DFT results

Compound  Symmetry  Case  Functional  Result
ordered Cd₀.₅Zn₀.₅Se  P4̄m2  Zn-on-Cd antisite defect (Zn_Cd), defect formation energy minimized over growth conditions  r2SCAN+rVV10 with HSE06 band edges  defect formation energy with EF halfway between the VBM and CBM 0.00 eV
ZrTa₂  Fd3̄m  -  DFT (LDA)  electronic DOS in a window of about ±0.2 eV centered on the Fermi energy 1.789 states/eV per atom
Ra₂OI₂  Ibam  -  r2SCAN+rVV10  energy above hull (E_hull) 0.0 meV/atom; energy of cohesion 4.22 eV/atom; D_calc 6.29 g cm⁻³; formation energy with SOC -2.385 eV/atom
Pt₃SSe₂Te₃  P3m1  -  rev-vdW-DF2  electronic DOS in a window of about ±0.2 eV centered on the Fermi energy 0.353 states/eV per atom